{"formula": "orthorhombic YNiZn", "sg": "Pmma, No. 51", "xc": "DFT (r2SCAN)", "4d-projected local density of states at the Fermi level per eV per yttrium atom": 0.83, "3d-projected local density of states at the Fermi level per eV per nickel atom": 0.42, "3d-projected local density of states at the Fermi level per eV per zinc atom": 0.010}
{"formula": "orthorhombic La3MgIn", "sg": "Cmcm, No. 63", "xc": "DFT (r2SCAN)", "5d-projected local density of states at the Fermi level per eV per lanthanum atom": 0.83, "4f-projected local density of states at the Fermi level per eV per lanthanum atom": 0.089, "5s-projected local density of states at the Fermi level per eV per indium atom": 0.019, "5p-projected local density of states at the Fermi level per eV per indium atom": 0.33}
{"formula": "orthorhombic Zr3Ni6Ge5", "sg": "Pmmn, No. 59", "xc": "DFT (r2SCAN)", "4d-projected local density of states at the Fermi level per eV per zirconium atom": 0.52, "3d-projected local density of states at the Fermi level per eV per nickel atom": 0.54, "4s-projected local density of states at the Fermi level per eV per germanium atom": 0.014, "4p-projected local density of states at the Fermi level per eV per germanium atom": 0.22}
{"formula": "rhombohedral FePt2Al4", "sg": "R-3m, No. 166", "xc": "DFT (r2SCAN)", "3d-projected local density of states at the Fermi level per eV per iron atom": 0.55, "5d-projected local density of states at the Fermi level per eV per platinum atom": 0.10, "3p-projected local density of states at the Fermi level per eV per aluminum atom": 0.14}
{"formula": "orthorhombic MgNiIn", "sg": "Pnma, No. 62", "xc": "DFT (r2SCAN)", "3d-projected local density of states at the Fermi level per eV per nickel atom": 0.44, "5s-projected local density of states at the Fermi level per eV per indium atom": 0.064, "5p-projected local density of states at the Fermi level per eV per indium atom": 0.52}
{"formula": "tetragonal Cu5Zn3", "sg": "P4/mmm, No. 123", "xc": "DFT (r2SCAN)", "3d-projected local density of states at the Fermi level per eV per copper atom": 0.078, "3d-projected local density of states at the Fermi level per eV per zinc atom": 0.007}
{"formula": "Ca2Pd2Si", "sg": "Fdd2", "xc": "DFT (r2SCAN)", "3d-projected local density of states at the Fermi level per eV per calcium atom": 0.18, "4d-projected local density of states at the Fermi level per eV per palladium atom": 0.099, "3p-projected local density of states at the Fermi level per eV per silicon atom": 0.28}
{"formula": "rhombohedral Sr2RhIrZn6", "sg": "R-3m, No. 166", "xc": "DFT (r2SCAN)", "4d-projected local density of states at the Fermi level per eV per strontium atom": 0.54, "4d-projected local density of states at the Fermi level per eV per rhodium atom": 0.20, "5d-projected local density of states at the Fermi level per eV per iridium atom": 0.25, "3d-projected local density of states at the Fermi level per eV per zinc atom": 0.009}
{"formula": "cubic SrAg4Bi", "sg": "F-43m, No. 216", "xc": "DFT (r2SCAN)", "4d-projected local density of states at the Fermi level per eV per strontium atom": 0.19, "4d-projected local density of states at the Fermi level per eV per silver atom": 0.025, "6s-projected local density of states at the Fermi level per eV per bismuth atom": 0.070, "6p-projected local density of states at the Fermi level per eV per bismuth atom": 0.52}
{"formula": "monoclinic Sc2GeSi", "sg": "P21/m, No. 11", "xc": "DFT (r2SCAN)", "3d-projected local density of states at the Fermi level per eV per scandium atom": 0.71, "4s-projected local density of states at the Fermi level per eV per germanium atom": 0.005, "4p-projected local density of states at the Fermi level per eV per germanium atom": 0.16, "3p-projected local density of states at the Fermi level per eV per silicon atom": 0.16}
{"formula": "tetragonal ThAsSe", "sg": "P4/nmm, No. 129", "xc": "DFT (r2SCAN)", "6d-projected local density of states at the Fermi level per eV per thorium atom": 0.29, "5f-projected local density of states at the Fermi level per eV per thorium atom": 0.32, "4s-projected local density of states at the Fermi level per eV per arsenic atom": 0.023, "4p-projected local density of states at the Fermi level per eV per arsenic atom": 0.25, "4p-projected local density of states at the Fermi level per eV per selenium atom": 0.032}
{"formula": "monoclinic HfSnSe4", "sg": "P2/m, No. 10", "xc": "r2SCAN+rVV10", "5d-projected local density of states at the Fermi level per eV per hafnium atom": 0.061, "5s-projected local density of states at the Fermi level per eV per tin atom": 0.055, "5p-projected local density of states at the Fermi level per eV per tin atom": 0.007, "4p-projected local density of states at the Fermi level per eV per selenium atom": 0.15}
{"formula": "orthorhombic NbV3Ru2", "sg": "Cmmm, No. 65", "xc": "DFT (r2SCAN)", "4d-projected local density of states at the Fermi level per eV per niobium atom": 0.27, "3d-projected local density of states at the Fermi level per eV per vanadium atom": 0.71, "4d-projected local density of states at the Fermi level per eV per ruthenium atom": 0.26}
{"formula": "monoclinic La6C2N", "sg": "C2/m, No. 12", "xc": "r2SCAN+rVV10", "5d-projected local density of states at the Fermi level per eV per lanthanum atom": 0.75, "4f-projected local density of states at the Fermi level per eV per lanthanum atom": 0.079, "2p-projected local density of states at the Fermi level per eV per carbon atom": 0.11, "2p-projected local density of states at the Fermi level per eV per nitrogen atom": 0.070}
{"formula": "Zr3IrPtAuZn3", "sg": "P-6", "xc": "DFT (r2SCAN)", "4d-projected local density of states at the Fermi level per eV per zirconium atom": 0.74, "5d-projected local density of states at the Fermi level per eV per iridium atom": 0.21, "5d-projected local density of states at the Fermi level per eV per platinum atom": 0.16, "5d-projected local density of states at the Fermi level per eV per gold atom": 0.059, "3d-projected local density of states at the Fermi level per eV per zinc atom": 0.007}
{"formula": "Ba6In2O", "sg": "P21/c", "xc": "DFT (r2SCAN)", "5d-projected local density of states at the Fermi level per eV per barium atom": 0.54, "5s-projected local density of states at the Fermi level per eV per indium atom": 0.020, "5p-projected local density of states at the Fermi level per eV per indium atom": 1.65, "2p-projected local density of states at the Fermi level per eV per oxygen atom": 0.025}
{"formula": "tetragonal La2AgAu4Si3", "sg": "P-4m2, No. 115", "xc": "DFT (r2SCAN)", "5d-projected local density of states at the Fermi level per eV per lanthanum atom": 0.90, "4f-projected local density of states at the Fermi level per eV per lanthanum atom": 0.11, "4d-projected local density of states at the Fermi level per eV per silver atom": 0.058, "5d-projected local density of states at the Fermi level per eV per gold atom": 0.10, "3p-projected local density of states at the Fermi level per eV per silicon atom": 0.37}
{"formula": "tetragonal BaZn2GaAl", "sg": "I-4m2, No. 119", "xc": "DFT (r2SCAN)", "5d-projected local density of states at the Fermi level per eV per barium atom": 0.62, "3d-projected local density of states at the Fermi level per eV per zinc atom": 0.012, "4s-projected local density of states at the Fermi level per eV per gallium atom": 0.051, "4p-projected local density of states at the Fermi level per eV per gallium atom": 0.43, "3p-projected local density of states at the Fermi level per eV per aluminum atom": 0.44}
{"formula": "monoclinic Ba8IrAg2", "sg": "C2/m, No. 12", "xc": "r2SCAN+rVV10", "5d-projected local density of states at the Fermi level per eV per barium atom": 0.68, "5d-projected local density of states at the Fermi level per eV per iridium atom": 0.11, "4d-projected local density of states at the Fermi level per eV per silver atom": 0.019}
{"formula": "La3B2N4", "sg": "Immm", "xc": "DFT (r2SCAN)", "5d-projected local density of states at the Fermi level per eV per lanthanum atom": 0.20, "4f-projected local density of states at the Fermi level per eV per lanthanum atom": 0.031, "2p-projected local density of states at the Fermi level per eV per boron atom": 0.069, "2p-projected local density of states at the Fermi level per eV per nitrogen atom": 0.042}
{"formula": "rhombohedral CoMnCr2Se6", "sg": "R3, No. 146", "xc": "DFT (r2SCAN)", "3d-projected local density of states at the Fermi level per eV per cobalt atom": 0.39, "3d-projected local density of states at the Fermi level per eV per manganese atom": 0.31, "3d-projected local density of states at the Fermi level per eV per chromium atom": 0.22, "4p-projected local density of states at the Fermi level per eV per selenium atom": 0.31}
{"formula": "orthorhombic Sc5CP2", "sg": "Pbam, No. 55", "xc": "DFT (r2SCAN)", "3d-projected local density of states at the Fermi level per eV per scandium atom": 0.77, "2p-projected local density of states at the Fermi level per eV per carbon atom": 0.092, "3p-projected local density of states at the Fermi level per eV per phosphorus atom": 0.044}
{"formula": "triclinic BaAg2SbCl8", "sg": "P-1, No. 2", "xc": "r2SCAN+rVV10", "4d-projected local density of states at the Fermi level per eV per silver atom": 0.35, "5d-projected local density of states at the Fermi level per eV per barium atom": 0.034, "5s-projected local density of states at the Fermi level per eV per antimony atom": 0.52, "5p-projected local density of states at the Fermi level per eV per antimony atom": 0.020, "3p-projected local density of states at the Fermi level per eV per chlorine atom": 0.25}
{"formula": "orthorhombic Y5Sb3", "sg": "Pnma, No. 62", "xc": "r2SCAN+rVV10", "4d-projected local density of states at the Fermi level per eV per yttrium atom": 0.94, "5s-projected local density of states at the Fermi level per eV per antimony atom": 0.006, "5p-projected local density of states at the Fermi level per eV per antimony atom": 0.081}